Formula & Space group & Theory & Result \\
\hline
Mn3Ga2Br8 & C2/m & r²SCAN+U+rVV10 & electron density of states mass 1.3 m_e; effective density of conduction states at 300 K 3.8e+19 per cm³; distance to the next conduction band of its spin 0.05 eV; hole mass 1.7 m_e; hole density of states mass 2.6 m_e; effective density of valence states at 300 K 1e+20 per cm³ \\
Na$_3$PuV$_2$Se$_6$ & C2/m & r²SCAN & electron density of states mass 7.7 m_e; effective density of conduction states at 300 K 5.3e+20 per cm³; distance to the next conduction band of its spin 0.01 eV; distance to the conduction bottom of the other spin 1.59 eV; hole mass 3.8 m_e; hole density of states mass 4.4 m_e \\
C$_6$H$_7$BrClN & P$\bar{1}$ & r²SCAN+rVV10 & electron density of states mass 4.8 m_e; effective density of conduction states at 300 K 2.7e+20 per cm³; distance to the next conduction band 0.00 eV; hole mass 3.0 m_e; hole density of states mass 3.8 m_e; effective density of valence states at 300 K 1.8e+20 per cm³ \\
LaSb$_3$Se$_6$ & P2$_1$/m & r²SCAN+rVV10 & electron density of states mass 0.57 m_e; effective density of conduction states at 300 K 1.1e+19 per cm³; distance to the next conduction band 0.23 eV; hole mass 1.2 m_e; hole density of states mass 1.5 m_e; effective density of valence states at 300 K 4.8e+19 per cm³ \\